First-principles data

compound  symmetry  functional  cell volume [Å³]  number of atoms in the cell
AuCu5  No. 189  HSE06  78.27  6